MgI2·2H2O in #12; diffusion Monte Carlo on cohesion (with LDA's fixed nodes); E_coh (DMC) 3.32 eV per atom